Computed values

Formula; Theory; Conventional cell volume [Å³]; Number of formula units Z
B2 TiOs; optB88-vdW; 29.54; 1